r2SCAN gives Zn3WN4 [I-42m] (600 K) a κ_lat of 19 W m⁻¹ K⁻¹, a κL (isotopically pure) of 20 W m⁻¹ K⁻¹, a κL at 100 nm grain size of 10 W m⁻¹ K⁻¹, a lattice contribution to the thermal diffusivity of 6.0 mm²/s, an isochoric heat capacity per unit volume of 3.13 MJ/(m³ K) and an anharmonic phonon line width in % of frequency (heat-capacity-weighted average) of 1.5.
HSE06 + SOC predicts that the Si1−xGex (x = 0.84375)/Si1−xGex (x = 0.96875) interface on a (001) Si0.125Ge0.875 substrate has a conduction band step from the first layer to the second layer of -0.032 eV, a valence band step from the second layer to the first layer of -0.117 eV, a theoretical band gap of the first layer of 0.892 eV and a theoretical band gap of the second layer of 0.743 eV.
AM05 gives a neutral Sb-on-Sc antisite (next to 6 Sb) in Sc3Sb2S [P-3m1] (24-atom cell) a density of states N(E) averaged over approximately EF ± 0.4 eV of 0.355 states/eV per atom.
r²SCAN+rVV10 gives K2NaPmBr6 [P21/c] an energy separation between the two highest valence bands of 0.00 eV.
r2SCAN gives SrMgSi2P4 [I-4] a modulus of rigidity (G) of 28.4 GPa, a Young's modulus of 73.7 GPa, a Poisson's ratio (μ) of 0.30, a density of 2.80 g/cm³, an inverse volume compressibility of 50.7 GPa and an AU of 1.5.
r2SCAN gives La3Pt2Si3 [Cmcm] a volume-specific absorption cross-section σ_abs/V of a small sphere in H₂O (400–700 nm) of 16 μm²/μm³ and a volume-specific absorption cross-section σ_abs/V of a small sphere in H₂O (700–1350 nm) of 6.7 μm²/μm³.
r²SCAN+rVV10 gives Sr5PbTe6 [C2/m] an electron effective mass at 8° from [10−1] of 0.39 m_e and an electron effective mass perpendicular to that direction of 0.38 m_e.
r²SCAN shifted to the HSE06 gap predicts that NaAgBe2Cl6 [C2/c] has a zero-frequency electronic refractive index of 1.72, an ε_inf of 2.95, an optical constant n at 589 nm of 1.74, an optical anisotropy Δn in the long-wavelength limit of 0.017, an optical anisotropy Δn (589 nm) of 0.019 and an Abbe number Vd of 49.